Simulation summary

With DFT (r2SCAN), we obtain for N2OTa2 (I4/mmm, tetragonal) a formation enthalpy of -1.73 eV/atom. With r2SCAN+U+rVV10, we obtain for VTcOF5·4H2O (P21) a formation enthalpy of -1.73 eV/atom.